Simulation summary

Calculations on Ag2PdO2 (Immm) with PBEsol yield a formation enthalpy of -0.21 eV/atom.
Calculations on BeHg4S4Te (R3m) with r²SCAN yield a formation enthalpy of -0.27 eV/atom.
With rVV10, we obtain for GeGa₂Te₄ (R3̄m, No. 166) a formation enthalpy of -0.14 eV/atom.
With r²SCAN, we obtain for Li2BeSiO4 (C2221) a formation enthalpy of -2.82 eV/atom.
With PET-MAD-S 1.6 (machine-learned potential), we obtain for Al₃In₄P₅As₂ (R3m, No. 160) a formation enthalpy of -0.48 eV/atom.
Calculations on La2Ir4Ge3P (P-4m2) with r²SCAN yield a formation enthalpy of -0.94 eV/atom.
With r²SCAN, we obtain for TiScMgS₄ (Imma, No. 74) a formation enthalpy of -1.84 eV/atom.
With MACE-MPA-0 (machine-learned potential), we obtain for Al₃Pt₂Mo₂Ti (P4mm, No. 99) a formation enthalpy of -0.55 eV/atom.
Calculations on LaSeO₃H (P2₁/m, No. 11) with HSE06 yield a formation enthalpy of -1.59 eV/atom.
With vdW-DF3-opt2, we obtain for CuHg(SeO3)2 (P21/c) a formation enthalpy of -0.74 eV/atom.
Calculations on Nb₁₂TaSb₃ (Pmmm, No. 47) with r²SCAN yield a formation enthalpy of -0.28 eV/atom.
Calculations on Au₃IrBa₈ (C222, No. 21) with r²SCAN yield a formation enthalpy of -0.50 eV/atom.
With revTPSS, we obtain for GaIr₃Ti₂ (P4/mmm, No. 123) a formation enthalpy of -0.72 eV/atom.
With r2SCAN+U, we obtain for VSiO₃ (R3̄, No. 148) a formation enthalpy of -2.65 eV/atom.
Calculations on Cu₆CaSb₄ (P6̄, No. 174) with r²SCAN yield a formation enthalpy of -0.10 eV/atom.
Calculations on Ni₂BaSi₂ (P4/nmm, No. 129) with r²SCAN yield a formation enthalpy of -0.45 eV/atom.